compound  symmetry  functional  unit cell volume [Å³]  number of atoms in the cell
wurtzite zinc selenide  P6_3mc  PET-MAD-S 1.6 (machine-learned potential)  91.14  4